Ta₂VMo₃ (P4/mmm)
functional: PET-MAD-S 1.6 (machine-learned potential)
cell volume: 96.51 Å³
number of atoms in the cell: 6

UPt₂ (I4/mmm)
functional: DFT-r2SCAN
cell volume (Z = 4): 236.4 Å³
volume per atom: 19.70 Å³

BaPoO₃ (R3̄c)
functional: DFT-r2SCAN
cell volume (hexagonal axes, 30 atoms): 509.1 Å³

diamond cubic tin
functional: MS0
cell volume: 281.9 Å³
number of atoms in the cell: 8

MgLa₂Ge₂ (P4/mbm)
functional: DFT-PBEsol
cell volume: 251.5 Å³
number of formula units Z: 2
volume per atom: 25.15 Å³

GeHfN₂O (Cm)
functional: SevenNet-l3i5 (machine-learned potential)
cell volume (Z = 4): 320.8 Å³

SrCaGe (Pnma)
functional: DFT-r2SCAN
cell volume: 371.8 Å³
number of formula units Z: 4
volume per atom: 30.98 Å³

B2 CoAl (Pm-3m)
functional: vdW-DF-cx
cell volume (2 atoms): 22.65 Å³

Fe₂Co₅Ni₂Si (P4/mmm)
functional: DFT (LDA)
cell volume (10 atoms): 98.12 Å³

Sn₂GeSi₃N₈ (Pm)
functional: DFT-PBEsol
cell volume: 174.2 Å³
number of atoms in the cell: 14

Sc₃Bi₂Te (C2/c)
functional: DFT-PBEsol
cell volume: 615.1 Å³
number of formula units Z: 4
volume per atom: 25.63 Å³

BaFeAlO₄ (Pm)
functional: r2SCAN+U
cell volume (Z = 2): 218.1 Å³

SrCaMgPSb (Cmc2₁)
functional: DFT-r2SCAN
cell volume (20 atoms): 573.9 Å³
volume per atom: 28.69 Å³

PbCdF6 (R-3)
functional: DFT-r2SCAN
cell volume (hexagonal axes): 374.2 Å³
number of atoms in the cell: 24

Gd₃ZrO (Pm3̄m)
functional: DFT-r2SCAN
cell volume: 118.1 Å³
number of atoms in the cell: 5

Ga₁₇AlO₁₈(AsO₄)₆ (P1)
functional: r2SCANh
cell volume: 752.4 Å³
number of formula units Z: 1